Calculated properties

vanadium(III) orthophosphate [Cc, #9] was studied in r²SCAN+U, where its depth of the other spin channel's band edge below the valence band maximum equals 1.53 eV and its opposite-spin conduction band edge above the CBM equals 1.22 eV.